Calculations on hole carriers in Hf2Pt2AlSb [I-42d] with r²SCAN with spin–orbit coupling (remark: The undoped crystal's own electrons and holes change the coefficient by 10 μV/K or more up to 10¹⁸ per cm³ at 900 K, and the second set's often at heavier doping and lower temperature too. Those values hang on the gap, and on giving electrons and holes the same relaxation time. HSE06 gives these bands a gap of 1.24 eV) yield a thermopower S with 1e+18 carriers/cm³ at 900 K of 437 μV K⁻¹, a thermopower S with 1e+19 carriers/cm³ at 900 K of 515 μV K⁻¹, a thermopower S with 1e+20 carriers/cm³ at 900 K of 323 μV K⁻¹ and a thermopower S with 1e+21 carriers/cm³ at 900 K of 138 μV K⁻¹.
With HSE06 with spin–orbit coupling, we obtain for hole carriers in LaTiO2N [I2_12_12_1] a thermopower S with 1e+18 carriers/cm³ at 900 K of 716 μV K⁻¹, a thermopower S with 1e+19 carriers/cm³ at 900 K of 518 μV K⁻¹, a thermopower S with 1e+20 carriers/cm³ at 900 K of 320 μV K⁻¹ and a thermopower S with 1e+21 carriers/cm³ at 900 K of 130 μV K⁻¹.
Calculations on conduction electrons in MgZn2O3 [Cc] with HSE06 with spin–orbit coupling yield a thermopower S with 1e+18 carriers/cm³ at 900 K of -482 μV K⁻¹, a thermopower S with 1e+19 carriers/cm³ at 900 K of -287 μV K⁻¹ and a thermopower S with 1e+20 carriers/cm³ at 900 K of -118 μV K⁻¹.
With HSE06 with spin–orbit coupling, we obtain for hole carriers in MoSBr [F-43m] (remark: The holes are so heavy that they may hop rather than move in bands, which the calculation assumes) a thermopower S with 1e+18 carriers/cm³ at 900 K of 819 μV K⁻¹, a thermopower S with 1e+19 carriers/cm³ at 900 K of 638 μV K⁻¹, a thermopower S with 1e+20 carriers/cm³ at 900 K of 440 μV K⁻¹ and a thermopower S with 1e+21 carriers/cm³ at 900 K of 242 μV K⁻¹.